Simulation summary

According to PBEsol, Hg₄TeSe₃ (space group P4̄3m) has a volume of the conventional unit cell of 243.1 Å³ and a number of formula units Z of 1.

According to BEEF-vdW, Cd₂Zn₂Se₃Te (space group C2) has a volume of the conventional unit cell of 458.0 Å³ and a number of formula units Z of 2.

According to PET-OMAD-S (machine-learned potential), Cs₂CaZn₂S₄ (space group C2/m) has a volume of the conventional unit cell of 459.9 Å³, a number of atoms in the cell of 18 and a volume per atom of 25.55 Å³.

At the MACE-MPA-0 (machine-learned potential) level, Mg₆ZnS₇ (space group R3̄m) shows a volume of the conventional unit cell (hexagonal axes) of 738.3 Å³ and a number of atoms in the cell of 42.

At the LDA level, Ag2AuSn (space group P3m1) shows a volume of the conventional unit cell (4 atoms) of 73.70 Å³ and a volume per atom of 18.43 Å³.

According to HISS, In₅P₂Bi₃ (space group I4̄m2) has a volume of the conventional unit cell (Z = 2) of 640.9 Å³.

At the PBEsol level, Nb₆BiSb (space group Pm3̄) shows a volume of the conventional unit cell of 146.7 Å³ and a number of formula units Z of 1.

At the vdW-DF3-opt2 level, Fe3Si (space group Fm-3m) shows a volume of the conventional unit cell of 172.3 Å³ and a number of atoms in the cell of 16.

At the r²SCAN level, Sc4Hf3Os5 (space group P4/mmm) shows a volume of the conventional unit cell (12 atoms) of 217.0 Å³.

According to CHGNet 0.3.0 (machine-learned potential), Ti₂HfMoC₄ (space group C2/m) has a volume of the conventional unit cell (Z = 2) of 172.4 Å³.

At the HSEsol level, Bi₂SnTe₄ (space group R3̄m) shows a volume of the conventional unit cell (hexagonal axes) of 686.9 Å³, a number of atoms in the cell of 21 and a volume per atom of 32.71 Å³.

At the PBEsol level, B₄PN₃ (space group P4̄3m) shows a volume of the conventional unit cell (8 atoms) of 58.18 Å³.

According to HSE06+D3, NbWReS6 (space group P1) has a volume of the conventional unit cell of 152.1 Å³, a number of formula units Z of 1 and a volume per atom of 16.90 Å³.

According to EAM (force field), Fe₂Co₂Pt₅Au₃ (space group Cm) has a volume of the conventional unit cell (Z = 2) of 336.9 Å³.

At the r²SCAN level, Li₃MnAl₂NbO₇ (space group Pc) shows a volume of the conventional unit cell (Z = 2) of 250.9 Å³.

According to r²SCAN, Y₃InP₄ (space group Pm3̄m) has a volume of the conventional unit cell of 181.7 Å³, a number of atoms in the cell of 8 and a volume per atom of 22.72 Å³.